DFT results

DFT-r2SCAN gives Ba2Zn2AsPO (Cm) an rms displacement u_rms of Ba along [100] at T = 298 K of 0.096 Å, an rms displacement of Ba along the b axis at 298 K of 0.102 Å, an rms displacement of Ba along c at 298 K of 0.101 Å, an rms displacement u_rms of Zn along [100] at T = 298 K of 0.096 Å, an rms displacement of Zn along the b axis at 298 K of 0.093 Å and an rms displacement of Zn along c at 298 K of 0.110 Å.
DFT-r2SCAN gives Al5GaSc2 (P4/mmm) a formation enthalpy of -0.49 eV per atom.
r²SCAN with hybrid band edges gives amorphous Zr0.9Si0.1O1.22N0.52 on 4H-SiC (remark: a learned potential made the glass; this method failed a lab check: barrier for electrons) a barrier height for electrons going from the semiconductor to the insulator of -0.19 eV.
DFT-HSE06 gives PaOCl (R-3m) a calculated VBM–CBM gap of 1.16 eV.
r²SCAN+rVV10 predicts that Y2PTe (R3m) has an Y 4d partial density of states at the Fermi level per eV per Y atom of 0.84, a P 3p partial density of states at the Fermi level per eV per P atom of 0.061, a Te 5s partial density of states at the Fermi level per eV per Te atom of 0.004 and a Te 5p partial density of states at the Fermi level per eV per Te atom of 0.054.
DFT-r2SCAN gives C16 Zr2Ni (I4/mcm) a real dielectric function ε_1(633 nm) of -10 and a dielectric loss factor ε″ at 633 nm wavelength of 22.
DFT-r2SCAN predicts that Bi3Rh4MgSr2 (P-4m2) has a DOS(E_F) of 0.61 per eV per atom.
DFT-r2SCAN gives V2Ca2BaO8 (R-3) (for T = 600 K) a phonon frequency at 50% of cumulative κ_lat (grain size 100 nm) of 98 cm⁻¹ and a phonon frequency at 90% of cumulative κ_lat (grain size 100 nm) of 806 cm⁻¹.
r²SCAN shifted to the HSE06 gap with spin–orbit coupling predicts that PbTlI2Cl (Cmcm) has a calculated absorption onset relative to the band gap of 0.15 eV, a direct absorption onset at α = 10 μm⁻¹ of 2.87 eV, a direct optical absorption coefficient α at λ = 589 nm of 0.00 per μm and an ideal solar cell efficiency η (thickness L = 0.5 μm, direct absorption) of 14.1 %.
DFT-HSE06 predicts that PdKCsGe2 (P-6m2) (+2% (10-10) biaxial strain) has a frequency of the lowest Γ-point optical mode (negative values denote imaginary frequencies) of 18.79 cm⁻¹.
r²SCAN+rVV10 shifted to the HSE06 gap gives PuICl6 (C2/m) a calculated absorption onset relative to the band gap of 0.09 eV, a direct absorption onset at α = 10 μm⁻¹ of 2.48 eV, a direct optical absorption coefficient α at λ = 589 nm of 3.0 per μm and an ideal solar cell efficiency η (thickness L = 0.5 μm, direct absorption) of 23.8 %.
r²SCAN+rVV10 with HSE06 band edges predicts that a Se-on-Te substitution (Se_Te) in InGeTe3 (R-3) (defect formation energy minimized over growth conditions) has a formation energy (E_F = E_g/2) of 0.06 eV.